Calculated properties

r²SCAN+rVV10 predicts that CaBiI (Cmcm) has a ΔH<sub>f</sub> of -1.16 eV/atom. r²SCAN+U predicts that MnCsPO<sub>4</sub> (R-3) has a ΔH<sub>f</sub> of -2.46 eV/atom. DFT (r2SCAN) gives TlCsOF<sub>2</sub> (P4/mmm) a ΔH<sub>f</sub> of -1.94 eV/atom. DFT (r2SCAN) predicts that marcasite-type iron diphosphide has a ΔH<sub>f</sub> of -0.43 eV/atom. Experiment gives it a formation enthalpy of -42 kcal/mol (298 K). DFT-PBEsol predicts that Pt<sub>2</sub>Ti<sub>2</sub>GeSi (P-4m2) has a ΔH<sub>f</sub> of -0.94 eV/atom. r²SCAN+rVV10 gives CdBiSe<sub>2</sub>Br (Pnma) a ΔH<sub>f</sub> of -0.69 eV/atom. DFT-PBE gives Ru<sub>2</sub>YP<sub>2</sub> (I4/mmm) a ΔH<sub>f</sub> of -1.05 eV/atom. DFT (r2SCAN) predicts that SnPdLi<sub>2</sub> (F-43m) has a ΔH<sub>f</sub> of -0.59 eV/atom.